DFT results

orthorhombic ordered Cs0.75K0.25Br (space group Cmmm) was studied in r2SCAN+rVV10, where its K-site Vzz equals 0.33 ×10²¹ V/m², its asymmetry parameter η of the K EFG tensor equals 0.40, its absolute value of the nuclear quadrupole coupling constant of potassium equals 0.488 MHz and its K NQR frequency ν_NQR (highest line) equals 0.251 MHz.
Within DFT (PBEsol), IrNi3Cu2 (space group P-3m1) is found to have a softest optical mode frequency at q = 0 (negative if unstable) of 94.97 1/cm.
trigonal Mg1 S6 Ti3 (space group P-3m1) was studied in r2SCAN with spin–orbit coupling, where its spin magnetisation equals 0.12 T.
tetragonal Al3 Cu1 La1 (space group I4mm) was studied in DFT (r2SCAN), where its electrical resistivity along the a axis at 300 K equals 13 μΩ·cm and its electrical resistivity along the c axis at 300 K equals 20 μΩ·cm.
a cubic Ag(111)/rhombohedral Bi2Te2Se(0001) stack, fit 2 was studied in r2SCAN+rVV10, where its shortest interatomic distance across the interface equals 2.80 Å and its interfacial dipole energy equals 0.341 eV.
Within DFT (r2SCAN), tetragonal Au1 Pd6 Zn2 (space group P42/mnm) is found to have an elastic shear modulus of 43.7 GPa, a Young's modulus of 121 GPa, a Poisson coefficient of 0.38, a theoretical density of 12 g/cm3, a K of 168 GPa and an A^U of 2.0.
orthorhombic Ca1 Ga6 In1 (space group Pmm2) was studied in DFT (r2SCAN), where its spectral reflectance R(λ) at 450 nm equals 74 %, its spectral reflectance R(λ) at 550 nm equals 76 %, its spectral reflectance R(λ) at 633 nm equals 75 % and its spectral reflectance R(λ) at 650 nm equals 75 %.
Within PET-OMat-S (machine-learned potential), trigonal B1 Ga2 In3 Sb6 (space group P3m1) is found to have a formation energy per atom of 0.1 eV per atom.
As-site Te paired with As-site Se in GaAs (gallium arsenide) was studied in DFT (r2SCAN), where its minimum energy found with respect to the nearest pair for charge +2 and defect–defect distance 5.67 Å equals -0.08 eV.
B8O (space group Pm) was studied in DFT (r2SCAN), where its bulk modulus K equals 216 GPa.
rhombohedral Co1 Cu2 Sc4 Zn1 (space group R-3m) was studied in DFT (r2SCAN), where its L* equals 71, its CIELAB a* (+ red, − green) equals 0.00, its b* value equals 5 and its CIELAB chroma C* equals 5.
monoclinic Be2 Mg1 Te3 (space group Cc) was studied in r2SCAN+rVV10, where its shortest Be–Te distance equals 2.44 Å and its shortest Mg–Te distance equals 2.74 Å.